At the PET-OMAD-S (machine-learned potential) level, NiTi₂ in I4/mmm, tetragonal shows a lowest optical phonon at the zone centre (negative if imaginary) of 176.1 cm⁻¹.
According to DFT (r2SCAN), Eu₂Mg₁₇ in P6₃/mmc, hexagonal has an electrons per atom (filled shells, Eu 5d) of 2.4, a band centre from the Fermi level (filled shells, Eu 5d) of -1.32 eV, an electrons per atom (filled shells, Eu 4f) of 6.9 and a band centre from the Fermi level (filled shells, Eu 4f) of -0.34 eV.
At the DFT (r2SCAN) level, YAlH6 in R-3m shows a mean Bader charge (Y) of 2.02 e, a mean Bader charge (Al) of 2.37 e and a mean Bader charge (H) of -0.73 e.
According to r2SCAN+rVV10 shifted to the HSE06 gap, Ca₂Cl₈NaPb in P2/m, monoclinic has a calculated onset above band gap of 0.07 eV, an onset of direct absorption at 10 per μm of 0.89 eV, a direct absorption at 589 nm of 5.6 per μm and an efficiency of an ideal solar cell 0.5 μm thick by direct absorption of 17.3 %.
According to r2SCAN+rVV10 with HSE06 band edges, a vertical PtSSe/Mo₀.₇₅W₀.₂₅Te₂ heterostructure of monolayers (remark: this method failed a lab check: barrier for holes) has a hole barrier from the lower sheet into the upper of 0.986 eV.
At the PBEsol+SOC level, BiMn₂Na₃O₆ in C2, monoclinic (+2.25% (001) biaxial strain) shows a largest spin moment on one atom of 3.503 μB and a largest orbital moment on one atom, in size of 0.001 μB.
At the r2SCAN+U level, O₁₈SrV₁₃ in P1, triclinic shows an electron density of states mass of 10 m_e, an effective density of conduction states at 300 K of 8.3e+20 per cm³, a distance to the next conduction band of its spin of 0.01 eV, a hole mass of 15 m_e, a hole density of states mass of 9.7 m_e and an effective density of valence states at 300 K of 7.6e+20 per cm³.
According to DFT (r2SCAN), AlIrO₆Ru in P3̄1c, trigonal has a magnetisation of 0.26 T and a spin polarisation at Fermi level of 59 %.